First-principles data

Ba2Ag4InSn3 (P-4m2) by optB88-vdW -> average DOS within approximately ±0.4 eV of the Fermi level 0.503 states/eV per atom
B4SSe11W4 (P-3m1) by MPB, on r2SCAN+rVV10 with the gap of HSE06 -> minimum waveguide pitch (two guides, λ = 1550 nm) 1015 nm
BHfN3Zr3 (Pm-3m) by DFT (r2SCAN) (remark: metallic, and in good metals electrons carry most of the heat) -> Pugh's ductility index (B/G) 1.46, longitudinal wave speed c_L 7.37 km/s, v_t 4.41 km/s, average sound velocity 4.88 km/s, Debye temperature θ_D 626 K, κ_ph,min 1.7 W/mK
rocksalt NZr (Fm-3m), Co at infinite dilution by DFT (r2SCAN) (remark: it replaces Zr) -> ΔH_soln (at solute saturation) 0.88 eV, volume change -3.2 Å³ per solute atom, solute magnetic moment 2.0 μ_B
Rb4RuO5 (rubidium ruthenium oxide) (C2) by DFT (r2SCAN) -> distance between the nearest ruthenium and oxygen atoms 1.79 Å, distance between the nearest rubidium and oxygen atoms 2.67 Å
Br6Cs2GeMn (Fm-3m) by r2SCAN+U+rVV10 -> Ge 4p orbital occupancy per atom 1.6, Br 4p orbital occupancy per atom 5.6, occupied Br 4p band centre relative to the VBM -2.17 eV
Cr-Fe-Ni compound CrFe2Ni (I-4m2) by DFT (r2SCAN) -> single-crystal elastic constant C11 206 GPa, single-crystal elastic constant C12 147 GPa, single-crystal elastic constant C13 113 GPa, single-crystal elastic constant C33 235 GPa, single-crystal elastic constant C44 100 GPa, single-crystal elastic constant C66 141 GPa
AlAs2B (Pmm2), biaxial ε_∥ = -1.5%, (001) plane by r2SCAN+D3(BJ) -> calculated band gap 0.45 eV
C18H18N4O6 (P1) by r2SCAN+rVV10 -> heat of formation -0.20 eV/atom
BaCaSi (P4/nmm), at 300 K by DFT (r2SCAN) -> upper cut-off frequency enclosing 50% of the integrated spectral thermal conductivity κ(ω) 55 cm⁻¹, upper cut-off frequency enclosing 90% of the integrated spectral thermal conductivity κ(ω) 170 cm⁻¹
CaPd14Bi (P4/mmm) by DFT (r2SCAN) -> L* 83, CIELAB a* 0.00, yellowness (b*) 5, C* (CIELAB color) 5
Ba3SnTa2O9 (barium tin tantalum oxide) (P-3m1) by DFT (r2SCAN) -> E(VB) − E(VB−1) 2.31 eV
FeGa2S3Se (P1) by hybrid DFT (HSE06) -> calculated minimum direct band gap 3.02 eV
Sr2FeCrO6 (P1) by r2SCAN+U -> valence-band separation E_v1 − E_v2 within the VBM spin channel 0.27 eV
Ba2O10P2U (P-1), holes by r2SCAN+SOC (remark: The holes are so heavy that they may hop rather than move in bands, which the calculation assumes) -> Seebeck coefficient (1e+18 cm⁻³ doping, 600 K) 746 uV/K, Seebeck coefficient (1e+19 cm⁻³ doping, 600 K) 548 uV/K, Seebeck coefficient (1e+20 cm⁻³ doping, 600 K) 349 uV/K, Seebeck coefficient (1e+21 cm⁻³ doping, 600 K) 144 uV/K
Ta-Nb-W compound TaNbW14 (Cmmm) by DFT (r2SCAN) -> avg. Bader charge (Ta) 0.78 e, avg. Bader charge (Nb) 0.83 e, avg. Bader charge (W) -0.12 e